Computed values

When a film of Ni(001) on X2 oxyorthosilicate-structured Y$_{2}$SiO$_{5}$(001) is calculated with r2SCAN+rVV10 (remark: this method failed a lab check: a work of adhesion's change between two substrates), the work of separation is 1.37 J/m², the adhesion work (no more than twice the surface energy of the metal) is 1.37 J/m² and the equilibrium wetting angle θ$_{eq}$ is 122 °.
We ran r2SCAN+rVV10 on Fm-3m NaCl(100) on Cmc21 Bi2SiO5(110), fit 3 and found that its work of separation is 0.343 J/m², its shortest film–substrate distance is 2.22 angstrom and its interfacial dipole energy is 0.630 eV.
When rock-salt LiI(100)/cubic Gd$_{2}$O$_{3}$(110) is calculated with r2SCAN+rVV10, the work of separation is 0.85 J/m², the shortest film–substrate distance is 1.77 angstrom and the interfacial dipole energy is 1.32 eV.
When a film of Cd(0001) on X1 oxyorthosilicate-structured La$_{2}$SiO$_{5}$(−101) is calculated with r2SCAN+rVV10 (remark: this method failed a lab check: a work of adhesion's change between two substrates), the work of separation is 0.57 J/m², the adhesion work (no more than twice the surface energy of the metal) is 0.57 J/m² and the equilibrium wetting angle θ$_{eq}$ is 76 °.
We ran r2SCAN+rVV10 on cubic MgAg(110)/tetragonal TiAl(101) and found that its work of separation is 2.29 J/m², its shortest film–substrate distance is 2.55 angstrom and its contact potential is -0.22 eV.
When P63/mmc BN(0001) on P-3m1 SrMg2N2(0001), fit 2 is calculated with r2SCAN+rVV10, the work of separation is 0.865 J/m², the shortest film–substrate distance is 1.57 angstrom and the interfacial dipole energy is 0.795 eV.
When hexagonal NbN(10-10)/rhombohedral LiTaO$_{3}$(11-20) is calculated with r2SCAN+rVV10 (remark: this method failed a lab check: work of separation), the work of separation is 1.91 J/m².
We ran r2SCAN+rVV10 on orthorhombic PtO$_{2}$(110)/cubic CsH(100) and found that its work of separation is 0.87 J/m², its shortest film–substrate distance is 3.03 angstrom and its interfacial dipole energy is 3.51 eV.
When half-Heusler TaRuSb(110)/orthorhombic BaNb$_{2}$O$_{6}$(010) is calculated with r2SCAN+rVV10, the work of separation is 1.45 J/m², the shortest film–substrate distance is 1.88 angstrom and the interfacial dipole energy is 0.30 eV.
We ran r2SCAN+rVV10 on Cmcm Sr2Ta2O7(010) on R-3m CuAlO2(01-12) and found that its work of separation is 0.76 J/m², its shortest film–substrate distance is 2.04 angstrom and its interfacial dipole energy is -1.55 eV.
We ran r2SCAN+rVV10 on orthorhombic AlGaN$_{2}$(100) [wurtzite (11-20)]/hexagonal WS$_{2}$(0001) and found that its work of separation is 0.36 J/m², its shortest film–substrate distance is 2.98 angstrom and its interfacial dipole energy is 0.25 eV.
We ran r2SCAN+rVV10 on R-3m Ba3V2O8(0001) on R-3c Al2O3(0001) and found that its work of separation is 1.71 J/m², its shortest film–substrate distance is 1.83 angstrom and its interfacial dipole energy is -2.48 eV.
We ran r2SCAN+rVV10 on P63mc CdS(10-10) on R-3m RbLuS2(10-14), fit 3 and found that its work of separation is 0.553 J/m², its shortest film–substrate distance is 2.55 angstrom and its interfacial dipole energy is 1.19 eV.
When cubic PtSn$_{2}$(111)/rhombohedral Ca$_{2}$AsI(0001) is calculated with r2SCAN+rVV10 (remark: this method failed a lab check: work of separation), the work of separation is 0.222 J/m².
We ran r2SCAN+rVV10 on P42/nmc HfO2(100) on P-1 In4Sn3O12(001) and found that its work of separation is 1.98 J/m², its shortest film–substrate distance is 2.03 angstrom and its interfacial dipole energy is -0.59 eV.
We ran r2SCAN+rVV10 on monoclinic ZnWO$_{4}$(010)/monoclinic ScNbO$_{4}$(010) and found that its work of separation is 1.79 J/m², its shortest film–substrate distance is 2.11 angstrom and its interfacial dipole energy is 0.157 eV.